Computed values

Task: estimate the DFT-r2SCAN result for Nb₂Te (C2/m).
Answer: density 8.28 g/cm³

Task: estimate the r2SCAN with HSE06 band edges result for AlSb(001) covered by K (remark: this method failed a lab check: a barrier's change between two contacts on one III–V crystal; this method failed a lab check: a barrier's change between two nitrides or other such compounds on Si or Ge).
Answer: electron barrier 0.74 eV and hole barrier 0.83 eV

Task: estimate the r2SCAN+U result for a neutral missing O atom (Va_{O}) in In₂V₂O₇ (Cm) (site 4b at 0.23 0.33 0.21, O-rich).
Answer: change of net moment 0.0 μB

Q: What does DFT-r2SCAN give for La₃Ti₂TaO₁₁ (Pmc2₁)?
A: The electrons per atom (filled shells, La 5d) is 1.1, the band centre from the valence band top (filled shells, La 5d) is -2.52 eV, the electrons per atom (filled shells, La 4f) is 0.2, the band centre from the valence band top (filled shells, La 4f) is -1.37 eV, the electrons per atom (filled shells, Ti 3d) is 2.0 and the band centre from the valence band top (filled shells, Ti 3d) is -2.81 eV.